First-principles data

According to r²SCAN+rVV10, InSiS3 [R-3] has a total spin moment per formula unit of 0.00 μB.
According to DFT-r2SCAN, hieratite (K2SiF6) has a magnetic moment of 0.00 μB per formula unit.
According to r²SCAN+rVV10, ZnCsCl3 [C2/m] has a total magnetic moment of 0.00 μB per formula unit.
At the r²SCAN+rVV10 level, NiNa2F4 [Cmmm] (remark: the magnetic order is undecided) shows a net moment per formula unit of 2.00 μB.